Computed values

Formula & Space group & Theory & Net moment [μB/formula unit] \\
\hline
Hf$_{4}$CoNiP$_{2}$ & Pm, monoclinic & r²SCAN & 0.00 \\